First-principles data

Crystal	Space group	Functional	Result
c-sodium tetraselenophosphate	-	PET-OMAD-S (machine-learned potential)	volume of the conventional unit cell (16 atoms) 378.1 Å³
WMoS3Se	P3m1, trigonal	PET-OMat-S+D3(BJ) (machine-learned potential)	volume of the conventional unit cell 108.6 Å³; number of formula units Z 1
Y5NiBi2	Pnma, orthorhombic	r2SCAN+rVV10	unit cell volume 876.8 Å³; number of formula units Z 4
BaAl2S2Se2	Cccm, orthorhombic	r2SCAN	unit cell volume 771.8 Å³; number of atoms in the cell 28
Mg3S2Te	P63mc, hexagonal	PBEsol	unit cell volume 308.7 Å³; number of formula units Z 2
ZrNbCGa	P-3m1, trigonal	HSE06	volume of the conventional unit cell (8 atoms) 124.4 Å³; volume per atom 15.55 Å³
C2H8N6O2	Pna21, orthorhombic	r2SCAN+rVV10	volume of the conventional unit cell 589.0 Å³; number of formula units Z 4; volume per atom 8.180 Å³
TiMnSe8	P422	r2SCAN	cell volume (10 atoms) 215.2 Å³